Calculated properties

Task: estimate the HSE06 result for Pt$_3$AgCu$_2$Al$_2$ (#47).
Answer: DOS within ~0.2 eV of E$_F$ 0.152 states/eV per atom, G$_H$ 75.87 GPa, Young's modulus (Voigt–Reuss–Hill average) 199.3 GPa, polycrystalline Poisson's ratio ν (Hill average) 0.313, polycrystalline P-wave velocity 4.662 km s⁻¹ and transverse acoustic velocity v$_T$ in polycrystalline form 2.430 km s⁻¹

Q: What does r2SCAN give for an isolated V solute atom in ZrCoGa (#189) (remark: it replaces Ga)?
A: The dissolution enthalpy under solute-saturated conditions is 0.38 eV, the volume difference relative to the pure host is 1.2 Å³ per solute atom and the magnetic moment m of the solute is -0.7 μ_B.

Q: What does r2SCAN shifted to the HSE06 gap give for BiHfTaO$_6$ (#163)?
A: The refractive index for 589 nm light polarised normal to the c axis is 2.30 and the n (E ∥ c, λ = 589 nm) is 2.24.

Task: estimate the r2SCAN+SOC result for CB electrons in CaIn$_2$As$_2$ (#166) (remark: The undoped crystal's own electrons and holes change the coefficient by 10 μV/K or more up to 10¹⁸ per cm³ at 600 K and up to 10¹⁹ at 900 K, and the second set's often at heavier doping and lower temperature too. Those values hang on the gap, and on giving electrons and holes the same relaxation time. r2SCAN usually makes a gap too narrow. HSE06 gives these bands a gap of 0.44 eV).
Answer: Seebeck coefficient (1e+19 cm⁻³ doping, 300 K) -120 μV/K and Seebeck coefficient (1e+20 cm⁻³ doping, 300 K) -65 μV/K

Q: What does r2SCAN give for Hf$_2$PtAl$_2$ (#127)?
A: The unscreened Drude plasma energy is 2.50 eV, the lowest of the three principal unscreened plasma energies is 2.32 eV, the lowest plasmon energy ħω_pl is 16.50 eV, the total solar absorptance of an opaque surface is 50 %, the visible light transmittance of a 10 nm film is 21 % and the width of the hyperbolic frequency range is 0.00 eV.

Task: estimate the r2SCAN result for Fe$_6$Ge$_2$N (#123).
Answer: modulus of rigidity 65.0 GPa, E 171 GPa, negative ratio of transverse to axial strain 0.32, mass per unit volume 7.77 g/cc, bulk modulus 154 GPa and universal elastic anisotropy index 0.95

Q: What does PBEsol give for SrRhNiBiSb (#129) (shear strain of +2.25% between the [100] and [001] directions)?
A: The DOS within ~0.2 eV of E$_F$ is 0.699 states/eV per atom and the tangential stress is 0.668 GPa.

Q: What does r2SCAN give for MgNbRu$_2$ (#225) (remark: metallic, and in good metals electrons carry most of the heat)?
A: The B/G ratio is 2.27, the longitudinal sound velocity v$_L$ is 6.06 km s⁻¹, the transverse sound velocity is 3.19 km s⁻¹, the v$_m$ is 3.57 km s⁻¹, the Debye temperature (Θ$_D$) is 430 K and the minimum phonon thermal conductivity is 1.1 W/m-K.

Task: estimate the r2SCAN+U result for NiSeO$_4$·H$_2$O (#15).
Answer: Néel transition temperature 15 K, mean-field ordering temperature 21 K, Curie–Weiss temperature -12 K, energy width of the spin-wave spectrum 6.5 meV, spin-wave velocity v$_{sw}$ (maximum) 2.2 km s⁻¹ and min. magnon speed 1.5 km s⁻¹

Q: What does r2SCAN+rVV10 give for NiPdSe$_4$ (#10)?
A: The plasma frequency is 4.22 eV, the RMS Fermi velocity is 5.51 ×10⁵ m/s, the resistivity–mean free path product (ρλ) is 16.0 ×10⁻¹⁶ Ω m², the lowest free-carrier plasma energy is 3.98 eV, the Drude plasma energy (maximum over directions) is 4.41 eV and the resistivity–mean free path product along the best axis is 15.1 ×10⁻¹⁶ Ω m².

Q: What does r2SCAN+rVV10 give for KAgPuBr$_5$ (#15)?
A: The calculated E$_g$ is 0.95 eV.

Q: What does r2SCAN+rVV10 give for CsCd$_4$As$_3$ (#123)?
A: The cesium 5p occupation number per atom is 6.0, the normalized first moment of the occupied Cs 5p projected density of states about the VBM is -9.19 eV, the cadmium 4d occupation number per atom is 10, the normalized first moment of the occupied Cd 4d projected density of states about the VBM is -9.01 eV, the arsenic 4s occupation number per atom is 1.9 and the normalized first moment of the occupied As 4s projected density of states about the VBM is -10.58 eV.

Task: estimate the r2SCAN result for La$_3$PdAg$_2$ (#65).
Answer: plasma frequency 4.12 eV, RMS Fermi velocity 4.48 ×10⁵ m/s, resistivity–mean free path product (ρλ) 13.7 ×10⁻¹⁶ Ω m², lowest free-carrier plasma energy 3.67 eV, Drude plasma energy (maximum over directions) 4.38 eV and resistivity–mean free path product along the best axis 11.7 ×10⁻¹⁶ Ω m²

Q: What does r2SCAN+rVV10 give for IrTh$_2$I$_2$ (C2/m, No. 12)?
A: The partial DOS of Th 6d states at E$_F$ per eV and Th atom is 0.81, the partial DOS of Th 5f states at E$_F$ per eV and Th atom is 0.21, the partial DOS of Ir 5d states at E$_F$ per eV and Ir atom is 0.058 and the partial DOS of I 5p states at E$_F$ per eV and I atom is 0.058.

Q: What does DD-RSH-CAM give for lithium niobate-type magnesium titanium trioxide?
A: The calculated DD-RSH-CAM direct–fundamental gap difference E$_g$,dir − E$_g$ is 0.21 eV.

Q: What does r2SCAN give for MgAl$_2$TiO$_6$ (#146)?
A: The main Raman peak position is 697 cm^-1, the percent of the area under the Raman spectrum due to the strongest band is 26, the absolute Raman efficiency of the dominant peak is 86 ×10⁻⁹ per cm per sr, the total Raman scattering efficiency S is 330 ×10⁻⁹ per cm per sr and the mean ε$_∞$ is 3.88.